Computed values

- AlInS3 [R3c, No. 161], ε_biax = +1% in the (0001) plane: MACE-MPA-0 (machine-learned potential) strain-induced change in total energy 2.049 meV per atom, mean in-plane stress σ∥ (positive = tensile) 1.632 GPa
- RhCsTeO6 [P312, No. 149]: HSE06 hybrid DFT calculated minimum direct energy gap 1.87 eV